First-principles data

Q: What does DFT-r2SCAN give for pyrochlore iridate Y₂Ir₂O₇?
A: The net magnetic moment μ is 0.18 μ_B/atom.

Q: What does DFT-PBEsol give for the BSi₂As(110) surface (I4̄2d, No. 122) (3.6 Å thick film)?
A: The VBM depth below vacuum is 4.83 eV.

Q: What does DFT-r2SCAN give for Na4Zr2Ge3O12 (R-3c)?
A: The average QTAIM charge of Na is 0.90 e, the average QTAIM charge of Zr is 2.74 e, the average QTAIM charge of Ge is 2.47 e and the average QTAIM charge of O is -1.37 e.

Task: estimate the PET-OMat-S (machine-learned potential) result for CoTe₅ (cobalt telluride) (P2/m, No. 10) (under 1 GPa pressure) (remark: doubtful).
Answer: lowest q = 0 optical phonon frequency ν_opt (minus sign if imaginary) -48.78 cm⁻¹

Task: estimate the r2SCAN + SOC result for SbAs₃Se₆ (P2₁/m, No. 11) (remark: The undoped crystal's own electrons and holes change the coefficient by 10 μV/K or more up to 10¹⁸ per cm³ at 600 K and up to 10¹⁹ at 900 K, and the second set's often at heavier doping and lower temperature too. Those values, of which some even have their sign reversed, hang on the gap, and on giving electrons and holes the same relaxation time. r2SCAN usually makes a gap too narrow. HSE06 gives these bands a gap of 0.91 eV).
Answer: intrinsic Seebeck coefficient at 300 K -479 uV/K, intrinsic Seebeck coefficient at 600 K -281 uV/K and intrinsic Seebeck coefficient at 900 K -206 uV/K

Q: What does r2SCAN+U give for LiMnP3O9 (P212121)?
A: The maximum integrated spin magnetization within an atomic sphere is 4.28 μB, the average spin splitting in the highest 1 eV of occupied states is 0.001 eV, the splitting between spin-up and spin-down bands averaged over the bottom 1 eV of empty states is 0.004 eV and the stabilization energy of the best altermagnetic state over the best competing magnetic state is 0.0 meV per magnetic atom.

Q: What does DFT-r2SCAN give for CaPt₄P₂ (calcium platinum phosphide) (P4₂/mnm, No. 136)?
A: The distance between the nearest platinum and phosphorus atoms is 2.40 Å and the distance between the nearest calcium and phosphorus atoms is 2.99 Å.

Q: What does r2SCAN+rVV10 with HSE06 band edges give for nitrogen on the tellurium site in tetradymite-type Sb₂Te₂Se (R3̄m, No. 166) (at the chemical potential limit most favorable to the defect)?
A: The formation energy (charge 0, Fermi level at VBM) is 2.72 eV and the formation energy (charge -1, Fermi level at VBM) is 2.72 eV.

Task: estimate the r2SCAN+rVV10 result for LiTa₈Mo₄N₁₆ (lithium tantalum molybdenum nitride) (P4/mmm, No. 123).
Answer: middle principal plasma frequency normalised by the highest 1, solar absorptance αs (flat surface) 35 %, luminous transmittance in daylight (10 nm film) 32 %, −ε′/ε″ (633 nm) 0.00, optical reflectivity at a wavelength of 633 nm 70 % and variation of reflectance R with polarisation at 633 nm 25 points

Q: What does DFT-r2SCAN give for YRh2Bi2 (Pmmn)?
A: The volumetric mass density is 10.5 g/cm³.

Q: What does PET-MAD-S 1.6 (machine-learned potential) give for Ag4CuS2 (R-3m)?
A: The heat of formation is -0.10 eV/atom.

Task: estimate the r2SCAN+rVV10 result for monolayer MoSi2N4 on Au(100).
Answer: Wad (unrelaxed) 0.486 J/m^2, interfacial spacing 3.11 Å, WF of the contact 5.14 eV and vacuum-level shift ΔE_vac upon sheet adsorption -0.766 eV

Q: What does r2SCAN+rVV10 give for HgCdS₂ (mercury cadmium sulfide) (Pmn2₁, No. 31)?
A: The electron DOS mass mde is 0.087 m0, the effective density of states for electrons at T = 300 K is 6.4e+17 per cm³, the energy of the next conduction band above the lowest one is 1.53 eV, the effective mass (holes) is 0.85 m0, the valence-band density-of-states effective mass is 1.0 m0 and the effective valence band density of states (300 K) is 2.6e+19 per cm³.

Q: What does DFT-r2SCAN give for CoPd₂Te₂ (cobalt palladium telluride) (Ibam, No. 72)?
A: The bulk modulus is 99 GPa.

In experiments on SiO2 (C2/c), the cohesive energy is 1853.9 kJ/mol (coesite, 298 K, enthalpy of atomisation from thermochemical data) and the density is 2270 kg/m³ (α tridymite).
Q: What does DFT-r2SCAN give for coesite (SiO₂)?
A: The energy above the convex hull is 14 meV atom⁻¹, the cohesive energy is 6.46 eV/atom and the volumetric mass density is 2.90 g/cm³.

Task: estimate the DFT-r2SCAN result for Zn2InTaN4 (Pmn21).
Answer: elastic constant C11 258 GPa, elastic constant C12 124 GPa, elastic constant C13 113 GPa, elastic constant C22 233 GPa, elastic constant C23 105 GPa and elastic constant C33 249 GPa

Q: What does r2SCAN+U give for BaNi(CO₃)₂ (R3̄m, No. 166)?
A: The electron effective mass is 3.60 m0.

Task: estimate the r2SCAN+U result for Sr₂CoFeO₆ (strontium cobalt iron oxide) (I4/mmm, No. 139).
Answer: cell volume per atom 11.4 Å³ per atom

Q: What does r2SCAN+rVV10 give for Ba₂InGa₂As₄ (barium indium gallium arsenide) (C2/m, No. 12)?
A: The Vzz at the Ba nucleus is 2.29 ×10²¹ V/m², the electric field gradient asymmetry η at the barium nucleus is 0.87, the absolute value of the nuclear quadrupole coupling constant of barium is 13.1 MHz, the frequency of the uppermost Ba NQR line is 7.32 MHz, the Vzz at the In nucleus is 14.9 ×10²¹ V/m² and the electric field gradient asymmetry η at the indium nucleus is 0.02.

Q: What does r2SCAN + SOC give for Pb4(CO3)Cl6·H2O (P21/m)?
A: The r2SCAN band gap with spin-orbit coupling is 3.41 eV.

Q: What does r2SCAN+rVV10 give for Cs₂LaGaCl₆ (cesium lanthanum gallium chloride) (Fm3̄m, No. 225)?
A: The distance between the nearest lanthanum and chlorine atoms is 2.76 Å, the distance between the nearest gallium and chlorine atoms is 2.85 Å and the distance between the nearest cesium and chlorine atoms is 3.96 Å.

Task: estimate the r2SCAN+U+rVV10 result for Tl₂SrFeCl₆ (thallium strontium iron chloride) (P2₁/c, No. 14).
Answer: Cl 3p-band center vs. VBM (occupied states) -2.42 eV

Q: What does DFT-r2SCAN give for KHSeO₃ (P1̄, No. 2) (300 K)?
A: The force from third-order IFCs as % of that from second-order IFCs at classical thermal displacements is 21.

Q: What does DFT-r2SCAN give for Nb4Ru4Ir5 (I4/m)?
A: The ⟨V_Bader⟩(Nb) is 12.2 Å3, the ⟨V_Bader⟩(Ru) is 15.1 Å3 and the ⟨V_Bader⟩(Ir) is 17.3 Å3.